| Formula | Space group | Theory | Result |
|---|---|---|---|
| EuGa4 intermetallic | I4/mmm, no. 139 | PET-OMat-S (machine-learned potential) | unit cell volume 209.5 Å³; number of atoms in the cell 10 |
| plutonium tantalum oxide (Pu6TaO12) | R-3, no. 148 | r2SCAN | unit cell volume (hexagonal axes) 836.8 Å³; number of atoms in the cell 57 |
| HfW2Si2C5 | P3m1, no. 156 | SevenNet-l3i5 (machine-learned potential) | unit cell volume (Z = 1) 125.9 Å³ |
| calcium magnesium plutonium oxide (Ca2MgPuO6) | P21/c, no. 14 | r2SCAN+U | unit cell volume (Z = 2) 252.2 Å³ |
| vanadium tungsten silicide (VW2Si6) | C2/m, no. 12 | r2SCAN | unit cell volume (18 atoms) 236.6 Å³; volume per atom 13.15 Å³ |
| molybdenum aluminum silicide (Mo6AlSi) | Pm-3, no. 200 | rev-vdW-DF2 | unit cell volume (8 atoms) 118.8 Å³ |
| calcium manganese fluoride (CaMnF6) | R-3, no. 148 | r2SCAN+U | unit cell volume (hexagonal axes, Z = 3) 331.7 Å³ |
| Hf5CoZn4 intermetallic | P4/mmm, no. 123 | PBEsol | unit cell volume (10 atoms) 168.1 Å³ |